Task: estimate the r²SCAN result for Ba2PSbO6 (No. 225).
Answer: conventional cell volume 527.8 Å³ and number of formula units Z 4

Q: What does SevenNet-l3i5 (machine-learned potential) give for Hf2ZrO6 (No. 71)?
A: The volume of the conventional unit cell (Z = 2) is 199.1 Å³ and the volume per atom is 11.06 Å³.